Computed values

At the r²SCAN level, In2Zr3TiS8 (R-3m) shows a cell volume (hexagonal axes) of 1043 Å³ and a number of formula units Z of 3.
At the vdW-DF-cx level, Ba2PaN2 (P-3m1) shows a unit cell volume of 119.0 Å³, a number of formula units Z of 1 and a volume per atom of 23.80 Å³.
According to GGA-PBEsol, rhombohedral chromium aluminum fluoride (CrAlF₆) (R3̄) has a conventional cell volume (hexagonal axes, Z = 3) of 273.4 Å³.
At the PET-OMat-S (machine-learned potential) level, tetragonal NiBiIn₄ intermetallic (P4/mmm) shows a volume of the conventional unit cell of 157.3 Å³, a number of atoms in the cell of 6 and a volume per atom of 26.22 Å³.
At the SevenNet-l3i5 (machine-learned potential) level, cubic rubidium hexafluorotantalate (Fm3̄m) shows a unit cell volume of 858.1 Å³, a number of formula units Z of 4 and a volume per atom of 26.82 Å³.
At the r²SCAN level, orthorhombic ScMnBe intermetallic (Imma) shows a cell volume V (Z = 4) of 179.4 Å³.
According to r²SCAN, orthorhombic In₃AlAsP₂Sb (Ima2) has a cell volume (32 atoms) of 870.7 Å³ and a volume per atom of 27.21 Å³.
At the RPBE level, triclinic cesium copper sulfide (CsCuS₆) (P1̄) (remark: it relaxed far from the starting structure) shows a volume of the unit cell of 1121 Å³, a number of atoms in the cell of 32 and a volume per atom of 35.02 Å³.
According to PBE+D3(BJ), hexagonal SnSi₄C₇ (P6̄) has a unit-cell volume (12 atoms) of 158.7 Å³.
According to r²SCAN, cubic titanium iridium platinum germanide (Ti₄IrPt₃Ge₄) (P4̄3m) has a cell volume V (Z = 1) of 210.3 Å³.
At the r²SCAN level, orthorhombic niobium tungsten molybdenum boride (NbW₂MoB₄) (Amm2) shows a cell volume of 169.1 Å³ and a number of formula units Z of 2.
According to HSE, cubic potassium hafnium tantalum oxide (K₂HfTaO₆) (Fm3̄m) has a volume of the unit cell of 539.7 Å³ and a number of atoms in the cell of 40.
According to r²SCAN, tetragonal Ir₂NbAl intermetallic (P4/mmm) has a volume of the unit cell of 58.48 Å³ and a number of formula units Z of 1.
According to r²SCAN+rVV10, trigonal Ti₃S₃Se₂Te (P3m1) has a unit cell volume (9 atoms) of 193.9 Å³ and a volume per atom of 21.55 Å³.
According to r²SCAN+rVV10, tetragonal magnesium zirconate (P4mm) has a volume of the conventional unit cell of 69.76 Å³ and a number of atoms in the cell of 5.
According to r²SCAN, β-lithium metatitanate (C2/c) has a volume of the unit cell of 421.9 Å³ and a number of atoms in the cell of 48.
According to r²SCAN, rhombohedral titanium aluminum carbide (Ti₅Al₂C₄) (R3̄m) has a unit-cell volume (hexagonal axes, Z = 3) of 411.2 Å³.
According to MACE-MPA-0 (machine-learned potential), monoclinic magnesium zinc oxide (MgZnO₂) (C2) has a cell volume of 294.9 Å³ and a number of formula units Z of 6.
According to r²SCAN, CdMgSSe (R3m) has a cell volume (hexagonal axes) of 617.4 Å³ and a number of formula units Z of 6.
At the HSE level, tetragonal Ba₂Sr₂Zn₄Si₃Ge (I4mm) shows a unit cell volume of 596.3 Å³ and a number of formula units Z of 2.
According to r²SCAN, tetragonal titanium tungsten nitride (Ti₄WN₅) (I4/m) has a unit cell volume of 191.6 Å³ and a number of formula units Z of 2.
At the GGA-PBEsol level, Y2In2BN5 (R-3m) shows a unit cell volume (hexagonal axes) of 353.3 Å³ and a number of formula units Z of 3.
At the GGA-PBEsol level, cubic RuNiAl₂ intermetallic (Fm3̄m) shows a unit cell volume (16 atoms) of 200.2 Å³.
According to r²SCANh, rhombohedral Ag₂NiTeO₆ (R3) has a volume of the conventional unit cell (hexagonal axes) of 368.4 Å³ and a number of atoms in the cell of 30.
According to r²SCAN, TiCo5 (Cmmm) has a cell volume V of 136.9 Å³, a number of formula units Z of 2 and a volume per atom of 11.41 Å³.
According to OFR2, tetragonal Ca₂AuIn intermetallic (P4/mmm) has a volume of the unit cell (Z = 1) of 100.7 Å³.
At the PET-MAD-S 1.6+D3(BJ) (machine-learned potential) level, tetragonal CdZn₂SSe₂ (I4̄m2) shows a volume of the conventional unit cell (12 atoms) of 277.0 Å³.
At the PET-MAD-S 1.6 (machine-learned potential) level, hexagonal InPS₂ (P6̄m2) shows a volume of the unit cell (Z = 1) of 81.44 Å³.
At the r²SCAN level, half-Heusler NiMnSb shows a unit cell volume (Z = 4) of 204.5 Å³ and a volume per atom of 17.04 Å³.
At the GGA-PBEsol level, tetragonal CoPtNi₃Al₅ intermetallic (I4/mmm) shows a unit-cell volume of 486.4 Å³ and a number of atoms in the cell of 40.
At the r²SCAN+rVV10 level, Cs2BiInCl6 (P21/c) shows a unit cell volume (Z = 2) of 694.0 Å³.
At the GGA-PBEsol level, Hf2CN (P-6m2) shows a unit cell volume (8 atoms) of 94.92 Å³ and a volume per atom of 11.87 Å³.